r²SCAN+rVV10 predicts that Sr3Zn2As2Se2 (R-3m) has a unit cell volume (hexagonal axes, 27 atoms) of 692.3 Å³ and a volume per atom of 25.64 Å³.